formula  symmetry  method  result
Pd₆In₂Te  No. 189  DFT-r2SCAN  average net Bader charge per Pd atom -0.28 e; average net Bader charge per In atom 0.69 e; average net Bader charge per Te atom 0.30 e
K₂PdH₄  No. 139  DFT-r2SCAN  average net Bader charge per K atom 0.82 e; average net Bader charge per Pd atom -0.09 e; average net Bader charge per H atom -0.39 e